Crystal	Space group	Theory	Result
CoY3La2	P-1	DFT-r2SCAN	average La Bader charge 0.25 e; average Y Bader charge 0.68 e; average Co Bader charge -2.55 e
Zn2Ir5SiB2	P4/mbm	DFT-r2SCAN	average Ir Bader charge -0.65 e; average Zn Bader charge 0.82 e; average Si Bader charge 1.20 e; average B Bader charge 0.19 e